We ran HSE06+BSE on hexagonal AsCl5 [#194] (on the lattice of SbCl5) and found that its binding energy Eb of the lowest-energy direct exciton is 2.394 eV.

We ran HSE06+BSE on rhombohedral F2KRb [#166] and found that its binding energy Eb of the lowest-energy direct exciton is 1.542 eV, its E_opt (first bright exciton) is 6.280 eV and its n at 589 nm including e–h interaction is 1.498.